Simulation summary

NbNi₅Cu₂ (I4/mmm, no. 139)
functional: r2SCAN meta-GGA
single-crystal elastic constant C11: 292 GPa
single-crystal elastic constant C12: 161 GPa
single-crystal elastic constant C13: 176 GPa
single-crystal elastic constant C33: 260 GPa
single-crystal elastic constant C44: 117 GPa
single-crystal elastic constant C66: 114 GPa